Calculated properties

Task: estimate the HSE06 with r2SCAN's spin-orbit shift result for the 2D heterostructure MoₓW₁₋ₓTe₂ (x = 0.25)/ZrSeS (remark: unreliable, as it has next to no gap).
Answer: calculated bandgap of ZrSeS 1.38 eV and calculated bandgap of Mo₀.₂₅W₀.₇₅Te₂ 1.22 eV

Task: estimate the HSE06 with r2SCAN's spin-orbit shift result for the 2D heterostructure PtSSe/PdS₂.
Answer: calculated bandgap of PdS₂ 2.214 eV and calculated bandgap of PtSSe 2.111 eV

Task: estimate the HSE06 with r2SCAN's spin-orbit shift result for the 2D heterostructure MgAl₂Se₄/SnSe₂ (remark: unreliable, as it has next to no gap).
Answer: calculated bandgap of SnSe₂ 1.45 eV and calculated bandgap of MgAl₂Se₄ 2.10 eV

Q: What does HSE06 with r2SCAN's spin-orbit shift give for the 2D heterostructure Bi₂Te₂Se/InSe?
A: The calculated bandgap of InSe is 2.39 eV.

Task: estimate the HSE06 with r2SCAN's spin-orbit shift result for WSe2 on BiClTe.
Answer: calculated bandgap of BiClTe 1.54 eV and calculated bandgap of WSe₂ 1.72 eV

Q: What does HSE06 with r2SCAN's spin-orbit shift give for the 2D heterostructure MoSSe/MoₓW₁₋ₓTe₂ (x = 0.25)?
A: The calculated bandgap of Mo₀.₂₅W₀.₇₅Te₂ is 1.223 eV and the calculated bandgap of MoSSe is 1.938 eV.

Q: What does HSE06 with r2SCAN's spin-orbit shift give for the 2D heterostructure PtO₂/WTe₂ (remark: unreliable, as it has next to no gap)?
A: The calculated bandgap of WTe₂ is 1.14 eV and the calculated bandgap of PtO₂ is 3.43 eV.

Q: What does HSE06 with r2SCAN's spin-orbit shift give for the 2D heterostructure PtO₂/SnS?
A: The calculated bandgap of SnS is 2.13 eV and the calculated bandgap of PtO₂ is 3.43 eV.

Task: estimate the HSE06 with r2SCAN's spin-orbit shift result for the 2D heterostructure PtSSe/HfNBr.
Answer: calculated bandgap of HfNBr 2.97 eV and calculated bandgap of PtSSe 2.11 eV

Task: estimate the HSE06 with r2SCAN's spin-orbit shift result for the 2D heterostructure In2Se3-tet/PtSTe.
Answer: calculated bandgap of PtSTe 1.230 eV and calculated bandgap of In₂Se₃-tet 1.504 eV

Q: What does HSE06 with r2SCAN's spin-orbit shift give for the 2D heterostructure WSeS/Sb₂Te₃?
A: The calculated bandgap of Sb₂Te₃ is 0.718 eV and the calculated bandgap of WSeS is 1.90 eV.

Q: What does HSE06 with r2SCAN's spin-orbit shift give for SnO on BiITe?
A: The calculated bandgap of BiITe is 1.17 eV and the calculated bandgap of SnO is 3.96 eV.